Calculated properties

1. iodine monochloride (ICl) (space group P2₁/c): BEEF-vdW (remark: doubtful: it relaxed to a cell whose proportions differ from the given one's by over 8%; without LO-TO splitting) top zone-centre optical mode 309 cm^-1
2. La2YIn (space group I4/mmm): r²SCAN per-atom electron population of the occupied La(5d) states 2.4, La 5d-band center vs. EF (occupied states) -1.17 eV, per-atom electron population of the occupied La(4f) states 0.1, La 4f-band center vs. EF (occupied states) -0.77 eV, per-atom electron population of the occupied Y(4d) states 1.8, Y 4d-band center vs. EF (occupied states) -1.09 eV
3. Co21Sn2B6 (space group Fm-3m), at 600 K: r²SCAN median mean free path of heat carriers 12 nm, median vg of heat-carrying phonons 2.9 km s⁻¹, median relaxation time τ of the heat carriers 4.1 ps
4. magnesium oxide (MgO) (space group Ibam), temp. 300 K: r²SCAN lattice thermal conductivity κL of an individual 100 nm crystallite along the a axis 10 W/m-K, lattice thermal conductivity along the b axis within a single 100 nm grain 10 W/m-K, lattice thermal conductivity κL of an individual 100 nm crystallite along the c axis 40 W/m-K
5. 1T-Sc₂CCl₂ (space group P3̄m1): r2SCAN+rVV10 mh* (ab plane) 1.3 mₑ, m*h,∥c 45 mₑ
6. Li₃Sr₂Br₇ (space group Cmc2₁): r2SCAN+rVV10 per-atom electron population of the occupied Br(4p) states 5.8, bromine 4p band centre (filled states only, valence band top at zero) -1.55 eV
7. CaBiMn₂O₆ (space group Pmn2₁): r2SCAN+U absolute local spin moment on Mn including SOC 3.15 μ_B, total spin moment (SOC included) 6.99 μB per formula unit
8. C₂₀H₁₀Cl₆O₂ (space group P1̄): r2SCAN+rVV10 mean Bader charge on carbon atoms 0.13 e, mean Bader charge on hydrogen atoms 0.08 e, mean Bader charge on oxygen atoms -1.14 e, mean Bader charge on chlorine atoms -0.20 e
9. BaIr₂P₂ (space group I4/mmm): r²SCAN elastic constant C11 245 GPa, elastic constant C12 109 GPa, elastic constant C13 54.0 GPa, elastic constant C33 133 GPa, elastic constant C44 31.6 GPa, elastic constant C66 123 GPa
10. Nb₃MoRu (space group Cmcm): r²SCAN mean Bader charge on niobium atoms 0.64 e, mean Bader charge on molybdenum atoms -0.53 e, mean Bader charge on ruthenium atoms -1.39 e
11. MgMn₄Ta₄Nb₄O₂₄ (space group P1): r2SCAN+U shifted to the HSE06 gap refractive index (589 nm, 35° from c) 2.29, n(589 nm) at 41° from the b axis 2.32, real part of the refractive index at 589 nm with the electric field 21° off the a axis 2.54
12. Zr₁₀Ga₃Bi₃ (space group P6̄2m): r²SCAN color coordinate L* 78, a* -4, b* coordinate in CIELAB colour space 7, CIELAB chroma 8